Calculated properties

UFeGa₅ in P4/mmm
functional: r2SCAN meta-GGA
Bader volume averaged over U sites: 20.6 Å^3
Bader volume averaged over Fe sites: 13.6 Å^3
Bader volume averaged over Ga sites: 17.8 Å^3

Mn₂Fe₂Ru in C2/m
functional: r2SCAN meta-GGA
Bader volume averaged over Mn sites: 11.4 Å^3
Bader volume averaged over Fe sites: 12.2 Å^3
Bader volume averaged over Ru sites: 17.1 Å^3

NaSmS2 in R-3m
functional: r2SCAN meta-GGA
Bader volume averaged over Na sites: 9.5 Å^3
Bader volume averaged over Sm sites: 17.6 Å^3
Bader volume averaged over S sites: 33.9 Å^3

Ca₆ZnIn in I4/mmm
functional: r2SCAN meta-GGA
Bader volume averaged over Ca sites: 29.0 Å^3
Bader volume averaged over Zn sites: 46.8 Å^3
Bader volume averaged over In sites: 56.5 Å^3

Li₄FePtO₆ in C2
functional: r2SCAN+U
Bader volume averaged over Li sites: 2.9 Å^3
Bader volume averaged over Fe sites: 7.1 Å^3
Bader volume averaged over Pt sites: 11.8 Å^3
Bader volume averaged over O sites: 12.8 Å^3

Ti₆C₄As in Cmcm
functional: r2SCAN meta-GGA
Bader volume averaged over Ti sites: 9.2 Å^3
Bader volume averaged over C sites: 13.3 Å^3
Bader volume averaged over As sites: 22.7 Å^3

FePt₁₂Al₃ in P4/mmm
functional: r2SCAN meta-GGA
Bader volume averaged over Fe sites: 9.5 Å^3
Bader volume averaged over Pt sites: 17.5 Å^3
Bader volume averaged over Al sites: 5.1 Å^3

TlAg(CO₃)₂ in R3̄
functional: r2SCAN meta-GGA
Bader volume averaged over Tl sites: 15.8 Å^3
Bader volume averaged over Ag sites: 18.7 Å^3
Bader volume averaged over C sites: 3.3 Å^3
Bader volume averaged over O sites: 13.7 Å^3